Computed values

[DFT-PBEsol] orthorhombic FeNi5 (Cmmm, No. 65): conventional cell volume (Z = 2) = 126.3 Å³
[DFT-PBEsol] rhombohedral Cs3TaSeTe3 (R3m, No. 160): conventional cell volume (hexagonal axes) = 1077 Å³, number of formula units Z = 3, volume per atom = 44.86 Å³